Simulation summary

Q: What does DFT-r2SCAN give for Ba$_{2}$GaSi (Amm2)?
A: The computed energy gap is 0.0 eV.

Q: What does DFT-r2SCAN give for TaNb$_{2}$Ga (P4/mmm)?
A: The shear modulus G is 82.9 GPa, the Young's modulus E is 216 GPa, the Poisson's ratio σ is 0.30, the density is 10.6 g/cm^3, the B is 183 GPa and the A^U is 0.14.

Task: estimate the r2SCAN + spin-orbit coupling result for LiBaScSe$_{3}$ (Cmcm).
Answer: spin-splitting energy ΔE (VB) 0.00 meV, spin-splitting parameter α of the valence band 0.00 eV Å, spin splitting of the conduction band 0.00 meV and coefficient α of the linear-in-k spin splitting in the conduction band 0.00 eV Å

Q: What does DFT-r2SCAN give for HfAgZn (P4/nmm)?
A: The R(450 nm) is 63 %, the R(550 nm) is 60 %, the R(633 nm) is 56 % and the R(650 nm) is 57 %.